First-principles data

When InAg<sub>4</sub>Mn<sub>3</sub> in I4/mmm is calculated with MACE-MPA-0 (machine-learned potential) (remark: not the ground state), the formation energy is 0.19 eV per atom.
When ordered Sn<sub>0.25</sub>Ge<sub>0.5</sub>Si<sub>0.25</sub> in P-4m2 is calculated with r2SCAN, the formation energy is 0.07 eV per atom.
We ran PBEsol on half-Heusler yttrium platinum antimonide and found that its formation energy is -1.23 eV per atom.
We ran PBEsol on Ni<sub>2</sub>Fe<sub>3</sub> in P-3m1 and found that its formation energy is 0.35 eV per atom.
When In<sub>2</sub>MnTeO<sub>8</sub> in Cmmm is calculated with r2SCAN+U, the formation energy is -1.62 eV per atom.
When a random alloy of Sn0.758Si0.242Se2 in P-3m1 is calculated with r2SCAN+rVV10, the formation energy is -0.41 eV per atom.
We ran r2SCAN on LaRuZn11 in C2/m and found that its formation energy is -0.22 eV per atom.
We ran MS0 on RbScGeBr6 in P312 and found that its formation energy is -1.54 eV per atom.
We ran r2SCAN+rVV10 on Cd4Te3Se in P-43m and found that its formation energy is -0.56 eV per atom.
We ran r2SCAN on Sn<sub>3</sub>Ga<sub>2</sub>Y<sub>3</sub> in Cmcm and found that its formation energy is -0.70 eV per atom.
When ordered Cd<sub>2</sub>SnS<sub>1.5</sub>Se<sub>1.5</sub> in Cm is calculated with PBEsol, the formation energy is -0.49 eV per atom.
When CeP<sub>2</sub>Se<sub>6</sub> in P4<sub>2</sub>/m is calculated with r2SCAN+rVV10, the formation energy is -0.71 eV per atom.
We ran TM on AlNaSe<sub>2</sub> in I4/mcm and found that its formation energy is -1.05 eV per atom.
When ordered Hg<sub>0.2</sub>Cd<sub>0.8</sub>Te in I-4 is calculated with r2SCAN+rVV10, the formation energy is -0.44 eV per atom.
We ran r2SCAN on GaV<sub>4</sub>Nb in Cmmm and found that its formation energy is -0.11 eV per atom.
When a random alloy of Hg0.867Ge0.133Te in F-43m is calculated with r2SCAN+rVV10 (remark: The cell didn't keep the structure that is given, since its atoms lie 0.42 Å (rms) from their sites and it was strained by 5%, so its values are those of a distorted form), the formation energy is -0.10 eV per atom.
When eta-carbide Ni<sub>2</sub>Nb<sub>4</sub>C is calculated with r2SCAN, the formation energy is -0.40 eV per atom.
When NiBa<sub>2</sub>N<sub>2</sub> in I4/mmm is calculated with r2SCAN, the formation energy is -0.63 eV per atom.
When CaRuAsF in P4/nmm is calculated with r2SCAN, the formation energy is -2.07 eV per atom.
We ran r2SCAN on MgV2Te2O10 in P-1 and found that its formation energy is -2.03 eV per atom.
When AcY<sub>2</sub>Na<sub>3</sub>S<sub>6</sub> in C2/m is calculated with r2SCAN, the formation energy is -2.12 eV per atom.
We ran WC on AlMg<sub>2</sub>NaSe<sub>4</sub> in I-42m (remark: doubtful: it includes the strain energy of another functional's geometry) and found that its formation energy is -1.11 eV per atom.
When LaHf2Zn3In6 in C2/m is calculated with SOGGA, the formation energy is -0.25 eV per atom.
We ran LAK on delta-Al<sub>3</sub>Pd<sub>2</sub> and found that its formation energy is -0.68 eV per atom.